{"compound": "trigonal Ta2BaF6", "space_group": "P-31m", "method": "WC", "volume of the unit cell (9 atoms) [Å³]": 133.1}
{"compound": "tetragonal Zn4CdSe5", "space_group": "I-4m2", "method": "PET-MAD-S 1.6 (machine-learned potential)", "cell volume (20 atoms) [Å³]": 477.1, "volume per atom [Å³]": 23.86}
{"compound": "CuCdHgGaSe4", "space_group": "C2", "method": "DFT (PBEsol)", "volume of the unit cell [Å³]": 398.2, "number of formula units Z": 2}
{"compound": "triclinic Ac8As8O25", "space_group": "P1", "method": "DFT-LDA", "unit-cell volume [Å³]": 628.5, "number of formula units Z": 1}
{"compound": "monoclinic WYAs3", "space_group": "P2_1/m", "method": "MS-B86bl", "unit cell volume [Å³]": 305.0, "number of formula units Z": 2}
{"compound": "orthorhombic Fe2Tm3Ge3", "space_group": "Cmcm", "method": "DFT (r2SCAN)", "volume of the unit cell (32 atoms) [Å³]": 602.2}
{"compound": "rhombohedral As4Se3 (tetraarsenic triselenide)", "space_group": "R-3m", "method": "vdW-DF-cx", "unit-cell volume (hexagonal axes, Z = 3) [Å³]": 464.6}
{"compound": "tetragonal Zn2CaSi2", "space_group": "P4/nmm", "method": "AM05", "cell volume (10 atoms) [Å³]": 175.5}
{"compound": "rhombohedral KHS (potassium hydrogen sulfide)", "space_group": "R3m", "method": "mBEEF", "unit cell volume (hexagonal axes, 9 atoms) [Å³]": 216.2}
{"compound": "Mg6ZnS7", "space_group": "R-3m", "method": "DFT (PBE)", "cell volume (hexagonal axes, Z = 3) [Å³]": 741.1, "volume per atom [Å³]": 17.64}
{"compound": "orthorhombic W2MoGe", "space_group": "Ama2", "method": "DFT (PBEsol)", "unit cell volume (Z = 4) [Å³]": 240.3, "volume per atom [Å³]": 15.02}
{"compound": "orthorhombic Cu4Ag3Ni", "space_group": "Pmm2", "method": "DFT (PBEsol)", "conventional cell volume [Å³]": 105.9, "number of atoms in the cell": 8}